{"formula": "CsHgTaCl6", "sg": "P312", "xc": "HSE06", "calculated least direct gap [eV]": 2.24, "calculated band gap with spin-orbit coupling [eV]": 2.10, "calculated least direct gap with spin-orbit coupling [eV]": 2.14}
{"formula": "Ba2Mn2PO3F7", "sg": "P21/c", "xc": "r²SCAN+U", "largest spin moment within a sphere [μB]": 4.19, "best other order less best altermagnet [meV per magnetic atom]": -1.3}
{"formula": "BaNi4Ga6", "sg": "P-6m2", "xc": "r2SCAN", "colour CIELAB (L*)": 81, "colour CIELAB (a*)": 2, "colour CIELAB (b*)": 13, "colour CIELAB (C*)": 13}
{"formula": "NiIr2Zn", "sg": "C2/m", "xc": "r²SCAN with spin–orbit coupling", "spin magnetisation [T]": 0.26}
{"formula": "WPt9Ga2", "sg": "P4/mmm", "xc": "r2SCAN", "states at Fermi level with spin-orbit coupling [per eV per atom]": 0.46}
{"formula": "Bi4Se3S3", "sg": "Pmc21", "xc": "r²SCAN shifted to the HSE06 gap with spin–orbit coupling", "calculated onset above band gap [eV]": 0.12, "onset of direct absorption at 10 per μm [eV]": 1.65, "direct absorption at 589 nm [per μm]": 33, "efficiency of an ideal solar cell 0.5 μm thick by direct absorption [%]": 29.8}
{"formula": "RbErTe4", "sg": "P4/nbm", "xc": "r²SCAN+rVV10", "distance to the next valence band [eV]": 0.77}
{"formula": "LaIrCuIn5", "sg": "Imm2", "xc": "r2SCAN", "unscreened plasma energy of free electrons [eV]": 4.18, "least unscreened plasma energy over polarisations [eV]": 3.57, "lowest plasmon [eV]": 12.26, "plasmonic quality −ε1/ε2 at 633 nm": 0.17, "sunlight absorbed by an opaque piece [%]": 38, "daylight through a 10 nm film [%]": 20}
{"formula": "Rb2BaNp2S7", "sg": "I4/mmm", "xc": "r²SCAN+rVV10 shifted to the HSE06 gap", "refractive index at 589 nm (across c)": 2.40, "refractive index at 589 nm (along c)": 3.03}
{"formula": "Ga2V2O7", "sg": "C2/c", "xc": "r²SCAN+U shifted to the HSE06 gap", "refractive index at long wavelengths": 2.20, "electronic permittivity": 4.83, "refractive index at 589 nm": 2.48, "birefringence at long wavelengths": 0.549, "birefringence at 589 nm": 1.058, "onset of direct absorption at 1 per μm [eV]": 2.46}
{"formula": "ZrTaSi", "sg": "I4/mmm", "xc": "TM", "density of states within about 0.2 eV of the Fermi level [states/eV per atom]": 0.499, "energy relative to the P4/nmm structure [meV/atom]": -4.01}
{"formula": "BaAu2GeSe3S", "sg": "P1", "case": "calculated at 300 K", "xc": "r²SCAN+rVV10", "lattice thermal conductivity within one 100 nm grain (a) [W/(m K)]": 1.1, "lattice thermal conductivity within one 100 nm grain (b) [W/(m K)]": 0.67, "lattice thermal conductivity within one 100 nm grain (c) [W/(m K)]": 0.72}
{"formula": "Fe2CrWN4", "sg": "Cmcm", "xc": "r2SCAN", "volume [Å³/atom]": 9.4}
{"formula": "WZ indium phosphide", "case": "calculated at 300 K", "xc": "r²SCAN+rVV10", "median free path (heat carriers) [nm]": 550, "median speed (heat carriers) [km/s]": 2.3, "median lifetime (heat carriers) [ps]": 300}
{"formula": "AgCu2VSe4", "sg": "P-42m", "xc": "PBEsol", "lowest optical phonon at the zone centre (negative if imaginary) [cm⁻¹]": 56.26}
{"formula": "ScMg2Pd2Zn2", "sg": "C2/m", "xc": "r2SCAN", "field gradient Vzz (Sc) [×10²¹ V/m²]": 2.96, "field gradient's asymmetry (Sc)": 0.04, "quadrupole coupling size (Sc) [MHz]": 15.8, "highest NQR line (Sc) [MHz]": 3.38, "field gradient Vzz (Mg) [×10²¹ V/m²]": 0.06, "field gradient's asymmetry (Mg)": 0.50}
{"formula": "YScMo2C3", "sg": "Cm", "xc": "r2SCAN", "unscreened plasma energy of free electrons [eV]": 2.59, "least unscreened plasma energy over polarisations [eV]": 1.94, "lowest plasmon [eV]": 17.62, "sunlight absorbed by an opaque piece [%]": 51, "daylight through a 10 nm film [%]": 29, "width of hyperbolic range [eV]": 0.00}
{"formula": "CoTaTe5", "sg": "Cmcm", "xc": "r²SCAN+rVV10", "nearest neighbours (Co–Te) [Å]": 2.51, "nearest neighbours (Ta–Te) [Å]": 2.78}
{"formula": "CoPd6Ag", "sg": "P4/mmm", "xc": "r2SCAN", "resistivity times mean free path along worst axis [×10⁻¹⁶ Ω m²]": 16.2}
{"formula": "TaCo3", "sg": "I4/mmm", "case": "at the lattice parameters of TaIr3", "xc": "HSEsol", "remark": "doubtful: the cell isn't fully relaxed", "net magnetic moment [μB/atom]": 0.86}
{"formula": "α-aluminum oxide", "sg": "R-3c", "case": "Cr replacing Al (CrAl)", "xc": "DD-RSH-CAM", "remark": "further charges may be stable", "transition level above valence band (+2/+1) [eV]": 1.05, "transition level below conduction band (+2/+1) [eV]": 9.01, "transition level above valence band (+1/0) [eV]": 2.11, "transition level below conduction band (+1/0) [eV]": 7.94, "transition level above valence band (0/-1) [eV]": 6.81, "transition level below conduction band (0/-1) [eV]": 3.25}
{"formula": "TlYO3", "sg": "P-3c1", "xc": "HSE06", "calculated least direct gap [eV]": 2.42}
{"formula": "MoSe2(0001) grown on Ge(111), coincidence cell 2", "xc": "r²SCAN+rVV10 with HSE06 band edges", "valence offset (film less substrate) [eV]": -0.850, "conduction offset (film less substrate) [eV]": -0.119}
{"formula": "NbP(001) on BaAgSb(10-10)", "xc": "r²SCAN+rVV10 with HSE06 band edges", "remark": "this method failed a lab check: a barrier's change between two metals on one substrate", "electron barrier [eV]": 0.61}
{"formula": "Sc4Pd3Ge", "sg": "R-3m", "xc": "r2SCAN", "unscreened plasma energy of free electrons [eV]": 4.79, "least unscreened plasma energy over polarisations [eV]": 4.30, "lowest plasmon [eV]": 12.71, "plasmonic quality −ε1/ε2 at 633 nm": 0.25, "sunlight absorbed by an opaque piece [%]": 45, "daylight through a 10 nm film [%]": 48}
{"formula": "Ga2Si2O7", "sg": "P21/c", "case": "P on Si's site", "xc": "DD-RSH-CAM", "transition level above valence band (+1/-1) [eV]": 7.35, "transition level below conduction band (+1/-1) [eV]": 0.68}
{"formula": "Cs3NaU3Se8", "sg": "R-3m", "xc": "r²SCAN+rVV10", "hole mass (in the ab plane) [m_e]": 4.5}
{"formula": "MgZn4Al", "sg": "F-43m", "xc": "r2SCAN", "mean Bader charge (Mg) [e]": 1.58, "mean Bader charge (Zn) [e]": -0.45, "mean Bader charge (Al) [e]": 0.23}
{"formula": "La7Ir5", "sg": "C2/m", "xc": "r2SCAN", "reflectance (450 nm) [%]": 48, "reflectance (550 nm) [%]": 50, "reflectance (633 nm) [%]": 48, "reflectance (650 nm) [%]": 47}
{"formula": "Ti2VCo3", "sg": "P-3m1", "xc": "r²SCAN with spin–orbit coupling", "orbital moments (spins along c, Ti) [μB]": -0.011, "orbital moments (spins along c, V) [μB]": -0.006, "orbital moments (spins along a, Ti) [μB]": -0.010}
{"formula": "TiNb2Pt", "sg": "P42/mmc", "xc": "r2SCAN", "remark": "metallic, and in good metals electrons carry most of the heat", "electronic thermal conductivity by Wiedemann Franz at 300 K [W/(m K)]": 17, "bulk over shear modulus": 2.05, "longitudinal sound speed [km/s]": 5.64, "transverse sound speed [km/s]": 3.06, "mean sound speed [km/s]": 3.42, "Debye temperature [K]": 397, "minimum lattice thermal conductivity [W/(m K)]": 1.0}
{"formula": "BeZn3Se2Te2", "sg": "Pmm2", "case": "at 3 GPa", "xc": "r2SCAN", "lowest optical phonon at the zone centre (negative if imaginary) [cm⁻¹]": 48.30, "mean electronic relative permittivity": 6.954, "long-wavelength refractive index (mean over directions)": 2.637}